With r2SCAN+rVV10, we obtain for tetragonal In2CdSiAs4 (I-42m) a lattice thermal conductivity along a at 300 K by the Boltzmann equation in r2SCAN of 8.98 W/(m K), a lattice thermal conductivity along b at 300 K by the Boltzmann equation in r2SCAN of 8.98 W/(m K), a lattice thermal conductivity along c at 300 K by the Boltzmann equation in r2SCAN of 7.89 W/(m K), a free path beyond which half of the heat is carried at 300 K by the Boltzmann equation in r2SCAN of 186.7 nm, a mean lattice thermal conductivity with one isotope of each element at 300 K by the Boltzmann equation in r2SCAN of 8.69 W/(m K) and a share of the heat-carrying phonons' scattering that is by four-phonon collisions at 300 K by the Boltzmann equation in r2SCAN of 15.3 %.
Calculations on the interface between Al(111) and SnO2(101) (rutile structure) with r2SCAN+rVV10 (remark: this method failed its lab check) yield a work of separation of 2.40 J/m², a work of adhesion (at most twice the metal's surface energy) of 2.06 J/m² and a contact angle of 0 degrees.